Simulation summary

- Sr2CaZn2 [P4/mbm]: r²SCAN unscreened plasma energy of free electrons 3.34 eV, lowest plasmon 9.79 eV, plasmonic quality −ε1/ε2 at 633 nm 1.7, sunlight absorbed by an opaque piece 27 %, daylight through a 10 nm film 52 %, width of hyperbolic range 0.00 eV
- La5Ga2Ge5 [C2/m]: r²SCAN unscreened plasma energy of free electrons 2.11 eV, least unscreened plasma energy over polarisations 1.96 eV, lowest plasmon 13.32 eV, sunlight absorbed by an opaque piece 47 %, daylight through a 10 nm film 25 %, width of hyperbolic range 0.00 eV
- LaPd4CuZn2 [R-3m]: r²SCAN unscreened plasma energy of free electrons 4.44 eV, plasmonic quality −ε1/ε2 at 633 nm 0.55, sunlight absorbed by an opaque piece 34 %, daylight through a 10 nm film 31 %, width of hyperbolic range 0.00 eV, mean interband ε2 from 800 to 2500 nm 47
- BaMgPdGe2 [I-4m2]: r²SCAN unscreened plasma energy of free electrons 4.29 eV, least unscreened plasma energy over polarisations 4.22 eV, lowest plasmon 12.26 eV, sunlight absorbed by an opaque piece 50 %, daylight through a 10 nm film 32 %, width of hyperbolic range 0.00 eV
- Hf4MoS [C2/m]: r²SCAN unscreened plasma energy of free electrons 3.28 eV, least unscreened plasma energy over polarisations 2.60 eV, lowest plasmon 19.64 eV, sunlight absorbed by an opaque piece 46 %, daylight through a 10 nm film 19 %, width of hyperbolic range 0.00 eV
- PrCdTl [P63/mmc]: r²SCAN unscreened plasma energy of free electrons 3.42 eV, lowest plasmon 10.50 eV, sunlight absorbed by an opaque piece 45 %, daylight through a 10 nm film 24 %, width of hyperbolic range 0.00 eV, mean interband ε2 from 800 to 2500 nm 31
- Au4InSb [Cm]: r²SCAN unscreened plasma energy of free electrons 5.65 eV, least unscreened plasma energy over polarisations 3.20 eV, lowest plasmon 10.49 eV, plasmonic quality −ε1/ε2 at 633 nm 0.68, sunlight absorbed by an opaque piece 29 %, daylight through a 10 nm film 21 %
- GaSn4 [C2/m]: r²SCAN unscreened plasma energy of free electrons 7.22 eV, least unscreened plasma energy over polarisations 6.32 eV, lowest plasmon 13.42 eV, plasmonic quality −ε1/ε2 at 633 nm 1.9, sunlight absorbed by an opaque piece 13 %, daylight through a 10 nm film 11 %
- HoFe2Si2 [I4/mmm]: r²SCAN unscreened plasma energy of free electrons 4.00 eV, least unscreened plasma energy over polarisations 3.52 eV, lowest plasmon 17.13 eV, sunlight absorbed by an opaque piece 47 %, daylight through a 10 nm film 32 %, width of hyperbolic range 0.00 eV
- La2Pd4Al3Si [P-4m2]: r²SCAN unscreened plasma energy of free electrons 4.13 eV, least unscreened plasma energy over polarisations 2.85 eV, lowest plasmon 12.32 eV, plasmonic quality −ε1/ε2 at 633 nm 0.54, sunlight absorbed by an opaque piece 36 %, daylight through a 10 nm film 35 %
- Ag3Sn4 [C2/m]: r²SCAN unscreened plasma energy of free electrons 6.99 eV, least unscreened plasma energy over polarisations 6.71 eV, lowest plasmon 12.29 eV, plasmonic quality −ε1/ε2 at 633 nm 1.4, sunlight absorbed by an opaque piece 20 %, daylight through a 10 nm film 23 %
- Cu8Sn [I4/mmm]: r²SCAN unscreened plasma energy of free electrons 7.79 eV, least unscreened plasma energy over polarisations 7.63 eV, lowest plasmon 11.67 eV, plasmonic quality −ε1/ε2 at 633 nm 2.3, sunlight absorbed by an opaque piece 20 %, daylight through a 10 nm film 45 %
- CaMg7 [P-6m2]: r²SCAN unscreened plasma energy of free electrons 5.01 eV, least unscreened plasma energy over polarisations 4.42 eV, lowest plasmon 10.51 eV, plasmonic quality −ε1/ε2 at 633 nm 3.3, sunlight absorbed by an opaque piece 12 %, daylight through a 10 nm film 35 %
- Zr4Pt2O [I4/mmm]: r²SCAN unscreened plasma energy of free electrons 2.29 eV, least unscreened plasma energy over polarisations 1.55 eV, lowest plasmon 13.58 eV, sunlight absorbed by an opaque piece 46 %, daylight through a 10 nm film 24 %, width of hyperbolic range 0.00 eV
- Sr2Mg17 [R-3m]: r²SCAN unscreened plasma energy of free electrons 3.99 eV, least unscreened plasma energy over polarisations 3.90 eV, lowest plasmon 10.25 eV, plasmonic quality −ε1/ε2 at 633 nm 1.5, sunlight absorbed by an opaque piece 19 %, daylight through a 10 nm film 24 %
- Zr4Ni7Ge6 [Im-3m]: r²SCAN unscreened plasma energy of free electrons 2.46 eV, lowest plasmon 17.66 eV, sunlight absorbed by an opaque piece 47 %, daylight through a 10 nm film 23 %, mean interband ε2 from 800 to 2500 nm 25
- RhZn2 [Pnma]: r²SCAN unscreened plasma energy of free electrons 4.58 eV, least unscreened plasma energy over polarisations 3.40 eV, lowest plasmon 15.66 eV, plasmonic quality −ε1/ε2 at 633 nm 0.18, sunlight absorbed by an opaque piece 43 %, daylight through a 10 nm film 26 %
- La2Pt4GaGe3 [P-4m2]: r²SCAN unscreened plasma energy of free electrons 4.22 eV, least unscreened plasma energy over polarisations 2.20 eV, lowest plasmon 13.99 eV, plasmonic quality −ε1/ε2 at 633 nm 0.27, sunlight absorbed by an opaque piece 42 %, daylight through a 10 nm film 39 %
- CaAu3Sn2 [C2/m]: r²SCAN unscreened plasma energy of free electrons 4.50 eV, least unscreened plasma energy over polarisations 3.64 eV, lowest plasmon 11.77 eV, plasmonic quality −ε1/ε2 at 633 nm 0.39, sunlight absorbed by an opaque piece 35 %, daylight through a 10 nm film 21 %